Computed values

Task: estimate the r²SCAN result for Rh$_5$MgScP$_2$ (space group P4/mmm, tetragonal).
Answer: elastic stiffness C11 291 GPa, elastic stiffness C12 105 GPa, elastic stiffness C13 144 GPa, elastic stiffness C33 262 GPa, elastic stiffness C44 94.2 GPa and elastic stiffness C66 89.9 GPa

Task: estimate the MACE-MPA-0 (machine-learned potential) result for MgSc2HfO6 (space group R3).
Answer: bulk modulus K 154 GPa

Q: What does r²SCAN+SOC give for GeP$_7$ (space group P2$_1$/c, monoclinic)?
A: The spin-splitting energy ΔE (VB) is 0.00 meV, the k-linear spin-splitting coefficient of the valence band is 0.00 eV Å, the spin-splitting energy ΔE (CB) is 0.00 meV and the spin-splitting strength α in the conduction band is 0.00 eV Å.

Task: estimate the r²SCAN result for NpTbBaO$_6$ (space group P$\bar{3}$1c, trigonal).
Answer: nearest-neighbour bond length d(Np–O) 2.02 Å, nearest-neighbour bond length d(Tb–O) 2.27 Å and nearest-neighbour bond length d(Ba–O) 2.73 Å